Computed values

At the HSE12 level, Si4Ge3Sn (space group R3m) shows a cell volume V (hexagonal axes, 24 atoms) of 543.2 Å³ and a volume per atom of 22.63 Å³.
According to r2SCAN+U+rVV10, NaTl3Mn2Cl9 (space group P-3m1) has a conventional cell volume of 374.1 Å³ and a number of formula units Z of 1.
At the r2SCAN+U level, CdMn12Al7Si11O44(AsO4) (space group P1) shows a volume of the unit cell (80 atoms) of 804.0 Å³.
According to r2SCAN+U+rVV10, WSiO5 (space group P4/n) has a volume of the unit cell of 162.5 Å³, a number of atoms in the cell of 14 and a volume per atom of 11.61 Å³.
According to HSE06, Fe3Pt2Ni (space group P3m1) has a unit cell volume (6 atoms) of 81.21 Å³.
At the r2SCAN+rVV10 level, HgW2Se4 (space group P-3m1) shows a cell volume of 152.0 Å³, a number of atoms in the cell of 7 and a volume per atom of 21.72 Å³.
According to r²SCAN, Mn2VO5 (space group C2/c) has a unit-cell volume (32 atoms) of 389.4 Å³.
According to GGA-PBEsol, KSn (space group Cmcm) has a volume of the unit cell of 318.1 Å³ and a number of atoms in the cell of 8.
According to GGA-PBEsol, CoSi (space group P63/mmc) has a unit cell volume of 57.59 Å³ and a number of formula units Z of 2.
According to N12, cubic SnO2 (space group Pa-3) has a volume of the unit cell (12 atoms) of 131.8 Å³ and a volume per atom of 10.98 Å³.
At the PBE+D3(BJ) level, HfMoS4 (space group P2/m) shows a volume of the conventional unit cell (6 atoms) of 112.1 Å³.
At the r²SCAN level, sphene (CaTiSiO5) (space group C2/c) shows a unit-cell volume (32 atoms) of 368.3 Å³.
According to HSE06, Ag2Ru5 (space group I4/mmm) has a volume of the conventional unit cell (14 atoms) of 202.2 Å³ and a volume per atom of 14.44 Å³.
According to GGA-PBEsol, BaAgCuS2 (space group Cmme) has a volume of the unit cell of 417.8 Å³ and a number of formula units Z of 4.
At the GGA-PBEsol level, BiP3Se2Te4 (space group Imm2) shows a unit cell volume of 487.8 Å³ and a number of atoms in the cell of 20.
According to GGA-PBEsol, Y2ZnN2S (space group R-3m) has a cell volume (hexagonal axes) of 318.4 Å³ and a number of formula units Z of 3.